First-principles data

1. ThBr3Cl [C2/m]: r2SCAN+rVV10 m_h* (DOS) 1.7 m_e, VB effective density of states at room temperature 5.4e+19 per cm³, energy separation between the two highest valence bands 0.21 eV
2. Bi4(P2S6)3 [P21/c]: r2SCAN+rVV10 m_h* (DOS) 1.7 m_e, VB effective density of states at room temperature 5.4e+19 per cm³, energy separation between the two highest valence bands 0.00 eV
3. Ba3Hf2S7 [Cmmm]: r2SCAN+rVV10 m_h* (DOS) 5.5 m_e, VB effective density of states at room temperature 3.2e+20 per cm³, energy separation between the two highest valence bands 0.10 eV
4. Pb2MgO2Cl2 [C2/m]: r2SCAN+rVV10 m_h* (DOS) 6.0 m_e, VB effective density of states at room temperature 3.7e+20 per cm³, energy separation between the two highest valence bands 0.45 eV
5. GdPSeS3 [P21/m]: r2SCAN+rVV10 m_h* (DOS) 0.95 m_e, VB effective density of states at room temperature 2.3e+19 per cm³, spacing between the uppermost valence band and the next one of like spin 0.49 eV
6. PbC10N2H8Br2 [C2/m]: r2SCAN+rVV10 m_h* (DOS) 4.9 m_e, VB effective density of states at room temperature 2.7e+20 per cm³, energy separation between the two highest valence bands 0.92 eV
7. C10H8Br2CdN2 [Pban]: r2SCAN+rVV10 m_h* (DOS) 5.0 m_e, VB effective density of states at room temperature 2.8e+20 per cm³, energy separation between the two highest valence bands 0.00 eV
8. Pd2S3 (palladium sulfide) [Pmmn]: r2SCAN+rVV10 m_h* (DOS) 1.2 m_e, VB effective density of states at room temperature 3.3e+19 per cm³, energy separation between the two highest valence bands 0.70 eV
9. Fe(OH)Br [C2/m]: r2SCAN+U+rVV10 m_h* (DOS) 14 m_e, VB effective density of states at room temperature 1.3e+21 per cm³, spacing between the uppermost valence band and the next one of like spin 0.01 eV
10. PtSe2 (platinum selenide) [Pbca]: r2SCAN+rVV10 m_h* (DOS) 1.6 m_e, VB effective density of states at room temperature 5.1e+19 per cm³, energy separation between the two highest valence bands 0.37 eV
11. C2H3CuN4 [P21/c]: r2SCAN+rVV10 m_h* (DOS) 6.9 m_e, VB effective density of states at room temperature 4.5e+20 per cm³, energy separation between the two highest valence bands 0.10 eV
12. C28H24Co2N6O12 [P-1]: r2SCAN+rVV10 m_h* (DOS) 11 m_e, VB effective density of states at room temperature 9.3e+20 per cm³, spacing between the uppermost valence band and the next one of like spin 0.09 eV